Calculated properties

r2SCAN+rVV10 predicts that ordered Sn₀.₅Ge₀.₅Te (space group P4mm, no. 99) has a volume of the unit cell (4 atoms) of 122.1 Å³ and a volume per atom of 30.53 Å³. r²SCAN predicts that In2GeSe (space group I-42d) has a volume of the unit cell (Z = 4) of 474.1 Å³ and a volume per atom of 29.63 Å³. HSE predicts that Zn₄KP₂As (space group P4/mmm, no. 123) has a volume of the unit cell (Z = 1) of 169.9 Å³. GGA-PBEsol gives the Ba-Pd-Ga compound Ba₂PdGa (space group R3m, no. 160) a volume of the unit cell (hexagonal axes) of 438.9 Å³ and a number of formula units Z of 3. r²SCAN gives RbHgInF6 (space group P312) a volume of the unit cell of 177.3 Å³ and a number of formula units Z of 1. r2SCAN+rVV10 predicts that the magnesium cadmium telluride MgCd₂Te₃ (space group Imm2, no. 44) has a volume of the unit cell (Z = 2) of 410.2 Å³ and a volume per atom of 34.18 Å³. MACE-MPA-0 (machine-learned potential) gives indium bismuthide (space group P4/nmm, no. 129) a volume of the unit cell of 127.2 Å³, a number of atoms in the cell of 4 and a volume per atom of 31.79 Å³. HSE gives the cadmium tantalum niobium nitride Cd₄TaNbN₆ (space group C2, no. 5) a volume of the unit cell of 353.7 Å³, a number of formula units Z of 2 and a volume per atom of 14.74 Å³.